ZrErSbO₅ (P2/c, monoclinic) by r2SCAN -> volume of the conventional unit cell 449.9 Å³, number of atoms in the cell 32, volume per atom 14.06 Å³
NbZrHf$_{2}$N$_{4}$ (P-6m2, hexagonal) by r2SCAN -> unit cell volume 91.35 Å³, number of atoms in the cell 8
Al$_{4}$MgSc (F-43m, cubic) by r2SCAN -> unit cell volume 434.2 Å³, number of atoms in the cell 24
Pd$_{8}$HgLiSr$_{4}$Sb$_{6}$ (I-42m, tetragonal) by r2SCAN -> unit cell volume (Z = 2) 912.2 Å³
Fe3Al (Fm-3m) by PET-OMat-S (machine-learned potential) -> unit cell volume 187.9 Å³, number of formula units Z 4
rhombohedral SbI3 (R-3) by vdW-DF2 -> volume of the conventional unit cell (hexagonal axes, Z = 6) 1128 Å³, volume per atom 46.98 Å³
MoB (I41/amd) by PET-MAD-S 1.6 (machine-learned potential) -> unit cell volume 164.9 Å³, number of formula units Z 8
Os3Al3Si4 (Im-3m) by PBE -> unit cell volume (40 atoms) 642.0 Å³, volume per atom 16.05 Å³
SrC$_{4}$O$_{4}$·3H$_{2}$O (P-1, triclinic) by r2SCAN+rVV10 -> unit cell volume 350.3 Å³, number of atoms in the cell 36
hcp Ho (P63/mmc) by AM05 -> unit-cell volume (2 atoms) 59.90 Å³, volume per atom 29.95 Å³
Zn$_{2}$SbBr (R3m, rhombohedral) by LDA -> cell volume V (hexagonal axes) 328.4 Å³, number of formula units Z 3
InBaKBr$_{4}$ (Cc, monoclinic) by r2SCAN+rVV10 -> conventional cell volume 936.3 Å³, number of formula units Z 4
CdS (cadmium sulphide) (P6$_{3}$/mmc, hexagonal) by PET-OMAD-S (machine-learned potential) -> unit cell volume 80.13 Å³, number of formula units Z 2
Cr4AgZnSe8 (F-43m) by r2SCAN -> unit cell volume 1194 Å³, number of atoms in the cell 56
RbNa5Hg2 (Immm) by r2SCAN -> volume of the conventional unit cell 570.6 Å³, number of formula units Z 2
CuAsS2 (Pnma) by PBEsol -> unit-cell volume (16 atoms) 293.1 Å³
Si$_{2}$As$_{2}$O (Cmc2$_{1}$, orthorhombic) by PBE -> unit cell volume 419.9 Å³, number of atoms in the cell 20
LaNbV2Se5 (P21) by r2SCAN+rVV10 -> unit-cell volume 778.7 Å³, number of atoms in the cell 36
Pt$_{2}$Se$_{3}$ (R-3m, rhombohedral) by r2SCAN+D3(BJ) -> cell volume (hexagonal axes) 603.9 Å³, number of formula units Z 6
W$_{3}$Ta$_{2}$ (R-3m, rhombohedral) by PET-OMat-S (machine-learned potential) -> unit cell volume (hexagonal axes, Z = 3) 253.6 Å³
B$_{2}$NP (Cm, monoclinic) by PET-OMat-S (machine-learned potential) -> conventional cell volume (32 atoms) 287.8 Å³
Y3Sc2AlN6 (P2/m) by PET-OMat-S (machine-learned potential) -> unit cell volume 155.1 Å³, number of atoms in the cell 12, volume per atom 12.92 Å³
NiTm₃B₄ (Immm, orthorhombic) by PBE -> cell volume 238.4 Å³, number of formula units Z 2
cubic Laves phase SrPd2 (Fd-3m) by r2SCAN -> unit cell volume (24 atoms) 487.2 Å³
Y$_{2}$CaTe$_{4}$ (C2/m, monoclinic) by r2SCAN+rVV10 -> unit-cell volume (14 atoms) 481.9 Å³
LiNaC$_{2}$N$_{2}$ (Pmc2$_{1}$, orthorhombic) by r2SCAN -> unit cell volume (12 atoms) 255.8 Å³
La$_{2}$CuO$_{4}$ (lanthanum cuprate) (Fmmm, orthorhombic) by MACE-MPA-0 (machine-learned potential) -> cell volume (Z = 4) 410.9 Å³, volume per atom 14.67 Å³
Ta4GaC2As (P-6m2) by LDA -> cell volume 110.3 Å³, number of formula units Z 1, volume per atom 13.79 Å³
ZnLaMg (P-62m, hexagonal) by vdW-DF-cx -> unit-cell volume (9 atoms) 217.2 Å³
NiBi$_{2}$O$_{6}$ (P4$_{2}$/mnm, tetragonal) by r2SCAN -> unit-cell volume 225.7 Å³, number of atoms in the cell 18
ZrHfN (P3m1, trigonal) by MS2 -> volume of the unit cell 47.18 Å³, number of formula units Z 1, volume per atom 15.73 Å³
AuFe$_{4}$Ta (F-43m, cubic) by TM -> unit cell volume 304.1 Å³, number of formula units Z 4